{"compound": "cerussite (lead(II) carbonate)", "space_group": "No. 62", "method": "revPBE+D3", "remark": "D3 may have made this false", "unit cell volume [Å³]": 287.0, "number of atoms in the cell": 20, "volume per atom [Å³]": 14.35}
{"compound": "Ba₂LuBiO₆", "space_group": "No. 148", "method": "BEEF-vdW", "unit cell volume (hexagonal axes, 30 atoms) [Å³]": 484.3, "volume per atom [Å³]": 16.14}